At the HISS level, ZnWO₄ (P2/c, No. 13) shows a conventional cell volume (Z = 2) of 130.4 Å³. According to r2SCAN+rVV10, Cs2Sn2Se5 (C2) has a conventional cell volume of 620.5 Å³ and a number of formula units Z of 2. According to SevenNet-0 (machine-learned potential), Ca₃GeO₅ (I4/mcm, No. 140) has a conventional cell volume of 478.1 Å³ and a number of formula units Z of 4. According to rev-vdW-DF2, BiMgI2 (R-3m) has a conventional cell volume (hexagonal axes) of 869.8 Å³, a number of atoms in the cell of 24 and a volume per atom of 36.24 Å³. According to PET-MAD-S 1.6 (machine-learned potential), InGaAlAs₃ (P3m1, No. 156) has a conventional cell volume (Z = 1) of 148.1 Å³. According to HSE06, Bi₃InO (Pm3̄m, No. 221) has a conventional cell volume (Z = 1) of 123.9 Å³. According to r²SCAN, Zn₃Ga₄Al₃Ge₃N₁₃ (P2₁, No. 4) has a conventional cell volume of 578.8 Å³ and a number of atoms in the cell of 52. At the r2SCAN+rVV10 level, Th2HgTe (I4/mmm) shows a conventional cell volume (Z = 2) of 223.1 Å³ and a volume per atom of 27.89 Å³. At the r²SCAN level, Ba₃MoN₃ (P6₃/m, No. 176) shows a conventional cell volume (14 atoms) of 344.0 Å³ and a volume per atom of 24.57 Å³. At the PET-OMAD-S (machine-learned potential) level, SnC₂Si₅ (P4̄2m, No. 111) (remark: doubtful: it relaxed to a cell whose proportions differ from the given one's by over 8%) shows a conventional cell volume (8 atoms) of 125.0 Å³. At the HSE06 level, Lu₂O₂Se (P6₃/mmc, No. 194) shows a conventional cell volume of 163.6 Å³ and a number of formula units Z of 2. At the HSE06+D3 level, Se₂Te (C2, No. 5) (remark: doubtful: it relaxed to a cell whose proportions differ from the given one's by over 8%) shows a conventional cell volume (Z = 2) of 183.9 Å³. According to r²SCAN, δ′-Ti2N (I41/amd) has a conventional cell volume (Z = 4) of 151.0 Å³. According to PBE0, Hg₃AsS₄Cl (P6₃mc, No. 186) has a conventional cell volume (Z = 2) of 473.2 Å³. According to LDA, WTiS₂Se₂ (R3m, No. 160) has a conventional cell volume (hexagonal axes, Z = 3) of 332.6 Å³ and a volume per atom of 18.48 Å³. According to PBE, Ag₃Ge (Pm3̄m, No. 221) has a conventional cell volume (4 atoms) of 71.57 Å³. According to r2SCAN+rVV10, Rb₃Na₂CuP₂ (P6₃/mmc, No. 194) has a conventional cell volume (16 atoms) of 468.6 Å³. According to r²SCAN, Cs₂HfBr₅I (I4mm, No. 107) has a conventional cell volume of 693.1 Å³, a number of atoms in the cell of 18 and a volume per atom of 38.50 Å³. At the LDA level, NbO-type WN shows a conventional cell volume (6 atoms) of 67.42 Å³ and a volume per atom of 11.24 Å³. At the PET-MAD-S 1.6 (machine-learned potential) level, Cs₂PbSnBr₂Cl₄ (I4/mmm, No. 139) shows a conventional cell volume (Z = 2) of 744.6 Å³. At the r²SCAN level, NiAuSn₄ (P4/mmm, No. 123) shows a conventional cell volume (Z = 1) of 136.4 Å³. At the LDA level, Ti₄W₃IrSi₈ (Pm, No. 6) shows a conventional cell volume (Z = 1) of 222.2 Å³. At the r²SCAN level, Ta2NbCr (P4/mmm) shows a conventional cell volume of 65.64 Å³ and a number of atoms in the cell of 4. According to PBEsol, Zr₂SeS (Ama2, No. 40) has a conventional cell volume of 590.8 Å³ and a number of atoms in the cell of 32.